formula, space group, theory, remark, result
BaLaTc₂O₅N, "P4/mmm, No. 123", DFT-HSE06, -, unit-cell volume 127.5 Å³; number of atoms in the cell 10
Nb3VO8, C222, SevenNet-0 (machine-learned potential), doubtful: it relaxed to a cell whose proportions differ from the given one's by over 8%, unit-cell volume (Z = 2) 323.2 Å³
Ba2SrNb3O9, P-3m1, SevenNet-l3i5 (machine-learned potential), -, unit-cell volume 212.0 Å³; number of atoms in the cell 15
NbNiSn, F-43m, DFT-PBEsol, -, unit-cell volume (Z = 4) 209.2 Å³
Y3RuGa3, Cmcm, DFT-r2SCAN, -, unit-cell volume (Z = 4) 594.4 Å³; volume per atom 21.23 Å³
CrIr₃, "Pm-3m, No. 221", SevenNet-l3i5 (machine-learned potential), -, unit-cell volume (4 atoms) 55.92 Å³
Au₂AgZn, "P4/mmm, No. 123", DFT-PBEsol, -, unit-cell volume 64.21 Å³; number of formula units Z 1
HfTiGe, "P-62m, No. 189", DFT-PBEsol, -, unit-cell volume 155.9 Å³; number of atoms in the cell 9
HfTiNi2, R-3m, DFT-r2SCAN, -, unit-cell volume (hexagonal axes) 180.0 Å³; number of formula units Z 3
CF-type monocalcium aluminate, -, rigid-ion Morse (force field), -, unit-cell volume (Z = 4) 262.8 Å³
NbSiC₂, "R3m, No. 160", DFT-PBEsol, -, unit-cell volume (hexagonal axes) 145.7 Å³; number of formula units Z 3; volume per atom 12.14 Å³
Mn3Si, Pm-3n, DFT-r2SCAN, "doubtful: the run may have ended in a false, metastable or unconverged electronic or spin state", unit-cell volume 90.68 Å³; number of atoms in the cell 8
Mg₂HgZnSeTe₃, "P1, No. 1", PET-OMat-S (machine-learned potential), -, unit-cell volume (16 atoms) 511.8 Å³
Nb₃Mo₅, "Fmmm, No. 69", DFT-HSE06, -, unit-cell volume (32 atoms) 516.0 Å³
3R-LaCuO₂, -, DFT-HSE06, -, unit-cell volume (hexagonal axes) 217.0 Å³; number of formula units Z 3; volume per atom 18.08 Å³
InSn, "C2/m, No. 12", SevenNet-l3i5 (machine-learned potential), -, unit-cell volume (Z = 2) 110.4 Å³
In₆As₅N, "P31m, No. 157", GFN1-xTB (tight binding), -, unit-cell volume (12 atoms) 306.2 Å³
Y3PdIn3Ge2, P-62m, DFT-r2SCAN, -, unit-cell volume (9 atoms) 200.2 Å³
Ti₂MoIr, "Fm-3m, No. 225", DFT (LDA), -, unit-cell volume 230.1 Å³; number of atoms in the cell 16; volume per atom 14.38 Å³
HfVS₄, "P2/m, No. 10", PBE+D3(BJ), -, unit-cell volume (Z = 1) 113.1 Å³
Al5N2Sb3, Cm, PET-MAD-S 1.6 (machine-learned potential), -, unit-cell volume (Z = 2) 393.1 Å³
In₂O (indium(I) oxide), "Pn-3m, No. 224", DFT-PBEsol, -, unit-cell volume (6 atoms) 127.1 Å³
SrYIr₄, "F-43m, No. 216", r2SCAN-L, -, unit-cell volume (Z = 4) 449.1 Å³
NiAs-type MgTe, P63/mmc, DFT-PBEsol, -, unit-cell volume 103.1 Å³; number of atoms in the cell 4